crystal & space group & method & result \\
\hline
YScMg & Cmcm & r²SCAN & convex hull distance ΔE$_{hull}$ 35 meV per atom; E$_{coh}$ 3.33 eV atom⁻¹; electronic density of states at the Fermi level N(E$_{F}$) 0.81 per eV per atom; γ$_{bare}$ 5.70 mJ/(mol K²); crystal density 3.27 g/cm³ \\
Sc5MgRh4 & P4/mmm & r²SCAN & convex hull distance ΔE$_{hull}$ 2 meV per atom; E$_{coh}$ 5.23 eV atom⁻¹; electronic density of states at the Fermi level N(E$_{F}$) 0.39 per eV per atom; γ$_{bare}$ 9.3 mJ/(mol K²); crystal density 6.12 g/cm³ \\
Am2ZrTiO6 & I4/m & r2SCAN+U & convex hull distance ΔE$_{hull}$ 27 meV per atom; electronic density of states at the Fermi level N(E$_{F}$) 0.08 per eV per atom; γ$_{bare}$ 1.9 mJ/(mol K²); crystal density 9.30 g/cm³; SOC-corrected formation energy -3.390 eV atom⁻¹ \\
Ti$_{4}$CSb$_{2}$P & P$\bar{3}$m1 & r²SCAN & convex hull distance ΔE$_{hull}$ 85 meV per atom; E$_{coh}$ 5.17 eV atom⁻¹; electronic density of states at the Fermi level N(E$_{F}$) 0.68 per eV per atom; γ$_{bare}$ 12.80 mJ/(mol K²); crystal density 6.05 g/cm³; SOC-corrected formation energy -0.813 eV atom⁻¹ \\
CaCu$_{2}$As$_{2}$ & P4/nmm & r²SCAN & convex hull distance ΔE$_{hull}$ 9 meV per atom; E$_{coh}$ 3.70 eV atom⁻¹; electronic density of states at the Fermi level N(E$_{F}$) 0.29 per eV per atom; γ$_{bare}$ 3.35 mJ/(mol K²); crystal density 5.99 g/cm³ \\
Y$_{2}$ScCu$_{4}$Ge$_{4}$ & Immm & r²SCAN & convex hull distance ΔE$_{hull}$ 17 meV per atom; E$_{coh}$ 4.59 eV atom⁻¹; electronic density of states at the Fermi level N(E$_{F}$) 0.19 per eV per atom; γ$_{bare}$ 5.0 mJ/(mol K²); crystal density 6.84 g/cm³ \\
Rh$_{2}$CoGa & P4/mmm & r²SCAN & convex hull distance ΔE$_{hull}$ 5 meV per atom; E$_{coh}$ 5.00 eV atom⁻¹; electronic density of states at the Fermi level N(E$_{F}$) 0.53 per eV per atom; γ$_{bare}$ 4.96 mJ/(mol K²); crystal density 10.45 g/cm³ \\
Y$_{2}$Ti$_{2}$Ge$_{2}$C & I4/mmm & r²SCAN & convex hull distance ΔE$_{hull}$ 5 meV per atom; E$_{coh}$ 5.67 eV atom⁻¹; electronic density of states at the Fermi level N(E$_{F}$) 0.36 per eV per atom; γ$_{bare}$ 6.02 mJ/(mol K²); crystal density 5.47 g/cm³ \\
Y$_{6}$Co$_{2}$Bi & Immm & r²SCAN & convex hull distance ΔE$_{hull}$ 59 meV per atom; E$_{coh}$ 4.32 eV atom⁻¹; electronic density of states at the Fermi level N(E$_{F}$) 0.55 per eV per atom; γ$_{bare}$ 11.61 mJ/(mol K²); crystal density 6.04 g/cm³; SOC-corrected formation energy -0.260 eV atom⁻¹ \\
SrLaPt$_{2}$P$_{2}$ & P$\bar{3}$m1 & r²SCAN & convex hull distance ΔE$_{hull}$ 0.0 meV per atom; E$_{coh}$ 5.39 eV atom⁻¹; electronic density of states at the Fermi level N(E$_{F}$) 0.19 per eV per atom; γ$_{bare}$ 2.76 mJ/(mol K²); crystal density 8.69 g/cm³; SOC-corrected formation energy -1.399 eV atom⁻¹ \\
WCrNiIr & Pmmm & r²SCAN & convex hull distance ΔE$_{hull}$ 101 meV per atom; E$_{coh}$ 5.89 eV atom⁻¹; electronic density of states at the Fermi level N(E$_{F}$) 0.45 per eV per atom; γ$_{bare}$ 4.24 mJ/(mol K²); crystal density 15.42 g/cm³; SOC-corrected formation energy -0.080 eV atom⁻¹ \\
BaMgRhAl2 & P4/mmm & r²SCAN & convex hull distance ΔE$_{hull}$ 84 meV per atom; E$_{coh}$ 3.78 eV atom⁻¹; electronic density of states at the Fermi level N(E$_{F}$) 0.36 per eV per atom; γ$_{bare}$ 4.25 mJ/(mol K²); crystal density 4.48 g/cm³ \\
ScNb$_{2}$Mn$_{3}$ & P4/mmm & r²SCAN & convex hull distance ΔE$_{hull}$ 124 meV per atom; E$_{coh}$ 4.38 eV atom⁻¹; electronic density of states at the Fermi level N(E$_{F}$) 0.73 per eV per atom; γ$_{bare}$ 10.26 mJ/(mol K²); crystal density 6.36 g/cm³ \\
BaSbTeO$_{6}$ & P312 & r²SCAN & convex hull distance ΔE$_{hull}$ 130 meV per atom; E$_{coh}$ 4.40 eV atom⁻¹; electronic density of states at the Fermi level N(E$_{F}$) 0.32 per eV per atom; γ$_{bare}$ 6.84 mJ/(mol K²); crystal density 5.42 g/cm³; SOC-corrected formation energy -1.735 eV atom⁻¹ \\
Ce$_{6}$Ru$_{2}$Hg & C2/m & r²SCAN & convex hull distance ΔE$_{hull}$ 0.0 meV per atom; E$_{coh}$ 4.46 eV atom⁻¹; electronic density of states at the Fermi level N(E$_{F}$) 1.58 per eV per atom; γ$_{bare}$ 33.48 mJ/(mol K²); crystal density 9.25 g/cm³; SOC-corrected formation energy -0.372 eV atom⁻¹ \\
SrPtGa$_{2}$ & Cmcm & r²SCAN & convex hull distance ΔE$_{hull}$ 25 meV per atom; E$_{coh}$ 4.10 eV atom⁻¹; electronic density of states at the Fermi level N(E$_{F}$) 0.43 per eV per atom; γ$_{bare}$ 4.00 mJ/(mol K²); crystal density 8.09 g/cm³; SOC-corrected formation energy -0.800 eV atom⁻¹ \\
CaRh$_{5}$P$_{2}$ & Immm & r²SCAN & convex hull distance ΔE$_{hull}$ 7 meV per atom; E$_{coh}$ 5.30 eV atom⁻¹; electronic density of states at the Fermi level N(E$_{F}$) 0.46 per eV per atom; γ$_{bare}$ 8.72 mJ/(mol K²); crystal density 8.36 g/cm³ \\
Ti$_{5}$Sb$_{3}$Se & P6$_{3}$/mcm & r²SCAN & convex hull distance ΔE$_{hull}$ 64 meV per atom; E$_{coh}$ 4.39 eV atom⁻¹; electronic density of states at the Fermi level N(E$_{F}$) 0.79 per eV per atom; γ$_{bare}$ 16.65 mJ/(mol K²); crystal density 6.86 g/cm³; SOC-corrected formation energy -0.659 eV atom⁻¹ \\
LiAmTiO$_{4}$ & P4/nmm & r²SCAN & convex hull distance ΔE$_{hull}$ 55 meV per atom; E$_{coh}$ 5.94 eV atom⁻¹; electronic density of states at the Fermi level N(E$_{F}$) 0.14 per eV per atom; γ$_{bare}$ 2.24 mJ/(mol K²); crystal density 7.23 g/cm³; SOC-corrected formation energy -3.113 eV atom⁻¹ \\
PtCu$_{4}$Au & Immm & r²SCAN & convex hull distance ΔE$_{hull}$ 75 meV per atom; E$_{coh}$ 4.16 eV atom⁻¹; electronic density of states at the Fermi level N(E$_{F}$) 0.34 per eV per atom; γ$_{bare}$ 4.86 mJ/(mol K²); crystal density 13.46 g/cm³; SOC-corrected formation energy -0.050 eV atom⁻¹ \\
Cu3TeS2 & C2/m & r²SCAN & convex hull distance ΔE$_{hull}$ 70 meV per atom; E$_{coh}$ 3.47 eV atom⁻¹; electronic density of states at the Fermi level N(E$_{F}$) 0.53 per eV per atom; γ$_{bare}$ 7.50 mJ/(mol K²); crystal density 5.53 g/cm³; SOC-corrected formation energy -0.155 eV atom⁻¹ \\
Ag$_{3}$Ga$_{2}$Al$_{6}$ & R$\bar{3}$m & r²SCAN & convex hull distance ΔE$_{hull}$ 48 meV per atom; E$_{coh}$ 3.23 eV atom⁻¹; electronic density of states at the Fermi level N(E$_{F}$) 0.35 per eV per atom; γ$_{bare}$ 9.0 mJ/(mol K²); crystal density 5.74 g/cm³ \\
Nb$_{3}$SiN & Cmcm & r²SCAN & convex hull distance ΔE$_{hull}$ 29 meV per atom; E$_{coh}$ 6.68 eV atom⁻¹; electronic density of states at the Fermi level N(E$_{F}$) 0.36 per eV per atom; γ$_{bare}$ 4.25 mJ/(mol K²); crystal density 7.56 g/cm³ \\
YCu4As2 & P42/mnm & r²SCAN & convex hull distance ΔE$_{hull}$ 49 meV per atom; E$_{coh}$ 4.12 eV atom⁻¹; electronic density of states at the Fermi level N(E$_{F}$) 0.27 per eV per atom; γ$_{bare}$ 4.41 mJ/(mol K²); crystal density 7.65 g/cm³ \\